Computed values

We ran optB88-vdW on FeNi3B2 [Fmm2, No. 42] (remark: not the ground state) and found that its total spin moment is 2.16 μB per formula unit.

When AlV2O5 [Cmcm, No. 63] is calculated with r2SCAN+rVV10, the total spin moment is 0.00 μB per formula unit.

When Li2NiMn2O6 [C2/m, No. 12] is calculated with r2SCAN meta-GGA (remark: the magnetic order is undecided), the total spin moment is 0.00 μB per formula unit.

We ran r2SCAN+rVV10 on Sc4IrIn3 [P4/mmm] and found that its total spin moment is 0.00 μB per formula unit.

We ran r2SCAN meta-GGA on Ce3Cr2N6 [I4/mmm, No. 139] and found that its total spin moment is 0.00 μB per formula unit.

When Ag5Ga5Te6S4 [I-42d, No. 122] is calculated with r2SCAN+rVV10, the total spin moment is 0.00 μB per formula unit.

When Li4IrH3 [P-6m2] is calculated with r2SCAN meta-GGA, the total spin moment is 0.07 μB per formula unit.

We ran r2SCAN+rVV10 on PbYBiZrO6 [P4bm, No. 100] and found that its total spin moment is 0.00 μB per formula unit.

We ran r2SCAN meta-GGA on Rb3IrO4 [I4/mmm, No. 139] (remark: the magnetic order is undecided) and found that its total spin moment is 0.00 μB per formula unit.

When KYCdSe3 [Cmcm, No. 63] is calculated with HSE06+D3, the total spin moment is 0.00 μB per formula unit.

We ran HISS on Fe3S [I-4, No. 82] and found that its total spin moment is 8.47 μB per formula unit.

We ran r2SCAN+rVV10 on TlBa2GdTe4 [Fmm2, No. 42] and found that its total spin moment is 0.00 μB per formula unit.

When Na2Ti7Cr2O19 [C2/m, No. 12] is calculated with r2SCAN meta-GGA (remark: another spin order may be lower), the total spin moment is 3.99 μB per formula unit.

We ran r2SCAN meta-GGA on BaAgTe2 [C2/c] and found that its total spin moment is 0.00 μB per formula unit.

We ran r2SCAN+rVV10 on K3TlSnS4 [P-43n, No. 218] and found that its total spin moment is 0.00 μB per formula unit.

When AcB3O6 [C2/c, No. 15] is calculated with r2SCAN meta-GGA, the total spin moment is 0.00 μB per formula unit.